DFT results

Task: estimate the r²SCAN result for Li4Np3S8 (R-3m).
Answer: energy above hull (E_hull) 57 meV per atom, cohesive energy of the solid 4.56 eV/atom, density ρ 4.74 g/cm^3 and DFT+SOC formation energy -1.689 eV/atom

Q: What does r²SCAN give for orthorhombic ZrMn₅Al (Pnma)?
A: The shortest Mn–Mn bond length is 2.42 Å, the minimum Mn–Al interatomic distance is 2.60 Å and the minimum Zr–Mn interatomic distance is 2.90 Å.

Q: What does r2SCAN with HSE06 band edges give for interstitial H in GeTa2O6 (Cc) (in the growth that favours it most)?
A: The formation energy for EF in the middle of the band gap is 1.06 eV.

Task: estimate the r²SCAN result for tetragonal La₂AuAl₇ (P4̄m2).
Answer: average volume per atom 20.9 Å3/atom

Task: estimate the r²SCAN result for orthorhombic Mg₂Pd₅Sn (Pbam).
Answer: mean Bader effective charge QB of Mg 1.61 e, mean Bader effective charge QB of Pd -0.74 e and mean Bader effective charge QB of Sn 0.51 e

Task: estimate the r2SCAN+rVV10 result for orthorhombic C₂H₃N₃O₅SZn₂ (Pnma).
Answer: a-axis electron effective mass 2.3 mₑ, electron effective mass along [010] 4.1 mₑ and c-axis electron effective mass 20 mₑ

Task: estimate the r2SCAN+rVV10 result for cubic SiGe(110) with an α-Ga(001) overlayer (remark: this method failed a lab check: work of separation).
Answer: W_sep 1.56 J/m2

Task: estimate the r2SCAN with HSE06 band edges result for Cl on O's site in Mg3(BO3)2 (Pnnm) (site 8h at 0.2 0.7 0.36).
Answer: (+1/-1) CTL above the VBM 5.06 eV and (+1/-1) CTL below the CBM 2.20 eV

Task: estimate the r²SCAN result for glassy Fe₆₈Nb₁₆Si₁₆ (remark: a learned potential made the glass; some cells are partly ordered).
Answer: density ρ 7.40 g/cm^3

Q: What does HSE06+BSE give for trigonal ZrMo₂O₈ (P3̄m1)?
A: The electron–hole binding energy of the lowest direct excitonic state is 1.263 eV, the first bright exciton energy EX is 3.687 eV and the BSE refractive index at 589 nm is 2.099.

Task: estimate the HISS result for tetragonal MgZr₃ (I4/mmm).
Answer: average volume per atom 22.7 Å3/atom

Task: estimate the r²SCAN result for tetragonal ScHf₂Ge₂ (P4/mbm).
Answer: site-resolved magnetic moment (Sc) 0.17 μ_B and site-resolved magnetic moment (Hf) 0.11 μ_B

Q: What does PBEsol+DMFT give for Co21Ga2B6 (Fm-3m) (at 4 GPa)?
A: The largest screened d-shell local moment in the paramagnetic phase is 0.575 μ_B, the maximum instantaneous local moment of a d shell is 1.597 μ_B and the mass enhancement m*/m is 1.739.

Task: estimate the r²SCAN result for tetragonal Rb₂PaNpO₆ (P4/mmm).
Answer: computed smallest direct gap 0.77 eV

Q: What does r2SCAN+rVV10 give for trigonal Ti₂CTe₂ (P3̄m1)?
A: The wavelength of the dip in R(λ) is 690 nm and the reflectivity at the dip is 40 %.

Task: estimate the r²SCAN result for NaB3H8 (Pmn21).
Answer: powder SHG coefficient 0.36 pm/V, largest second-harmonic generation d coefficient for all-parallel polarisations 0.57 pm/V and Miller δ 0.072 pm/V

Task: estimate the r²SCAN result for tetragonal Mg₈Zn (I4/mmm).
Answer: shear modulus 14.3 GPa, Young's modulus 38.5 GPa, lateral contraction ratio ν 0.35, density ρ 2.24 g/cm^3, bulk modulus 41.9 GPa and universal anisotropy index A^U 5.2

Task: estimate the r²SCAN result for monoclinic Pr₂Re₃B₆ (C2/c).
Answer: ⟨ε2^inter⟩ (800–2500 nm) 26

Q: What does r²SCAN give for monoclinic Fe₆Co₄MnNi (C2/m)?
A: The average volume per atom is 11.6 Å3/atom.

Q: What does GGA-PBEsol give for monoclinic YAgCd (C2/m)?
A: The computed electronic band gap is 0.00 eV.

Task: estimate the r²SCAN result for rhombohedral Mg₂Nb₂Ir₃ (R3̄m).
Answer: ωp 3.49 eV, vF,rms 5.06 ×10⁵ m/s, ρλ 21.0 ×10⁻¹⁶ Ω m², lowest Drude plasma frequency 3.13 eV, ωp,max 3.66 eV and resistivity × MFP along the best axis 19.7 ×10⁻¹⁶ Ω m²

Q: What does r2SCAN+rVV10 give for the WO₃(1̄01)/W(110) interface?
A: The interlayer distance at the interface is 1.39 Å.

Q: What does GGA-PBEsol give for cubic Ti₃VIr₂O (Fd3̄m)?
A: The density ρ is 10.61 g/cm^3, the energy above the lowest-energy combination of other phases is 37 meV per atom and the N(EF) is 0.71 per eV per atom.

Task: estimate the PET-OMat-S (machine-learned potential) result for triclinic W₂CoRh (P1) (P1 order with 50% unlike pairs).
Answer: average volume per atom 14.1 Å3/atom